First-principles data

crystal & space group & case & functional & remark & result \\
\hline
W2S3Te & Cm & sheet, 1 layer & HISS & doubtful & surface ionization energy 6.4 eV \\
Ba₂F₆ORu & Cc, No. 9 & (010) slab, top layer F, then F and Ba, from the bulk band edges & HSE06 & - & surface ionization energy 5.9 eV \\
BaCrF5 & P212121 & (010) surface, ending in half a plane of F over BaCrF, F, half a plane of F and F, from the bulk band edges & HSE06 & - & surface ionization energy 8.3 eV \\
F₄MgSr & Cmcm, No. 63 & (100) slab, top layer F4MgSr, then F4MgSr, from the bulk band edges & r2SCAN & - & surface ionization energy 7.5 eV \\
AsCaMgSbSr & Cmc2₁, No. 36 & (100) slab, film thickness 4.5 Å & BLYP & - & surface ionization energy 2.7 eV \\
BaLaAlO4 & P212121 & (011) surface, ending in half a plane of O over O, from the bulk band edges & r2SCAN & - & surface ionization energy 5.0 eV \\
La₂S₂Te & P3̄m1, No. 164 & (101̄0) slab, top layer half a layer of Te, then LaS, from the bulk band edges & r2SCAN+rVV10 & - & surface ionization energy 5.6 eV \\
BiIrSe & P2₁3, No. 198 & (100) slab, top layer BiSe, then Ir, from the bulk band edges & r2SCAN & - & surface ionization energy 5.0 eV \\
Al₂O₅Ti & Cmc2₁, No. 36 & (100) slab, top layer Al2O5Ti, then Al2O5Ti, from the bulk band edges & HSE06 & - & surface ionization energy 7.9 eV \\
kesterite BeCu₂Se₄Sn & - & (110) slab, top layer half a layer of Se, then CuBe, from the bulk band edges & HSE06 & - & surface ionization energy 6.2 eV \\
Ba5Hf4S13 & I4/mmm & (102) surface, ending in BaS over HfS2, from the bulk band edges & r2SCAN+rVV10 & - & surface ionization energy 4.9 eV \\
ZrS2 & - & sheet & r2SCAN & - & ionization potential 6.8 eV \\